Computed values

Calculations on LaPo in No. 225 with r²SCAN+rVV10+SOC yield a unit cell volume of 288.7 Å³ and a number of atoms in the cell of 8.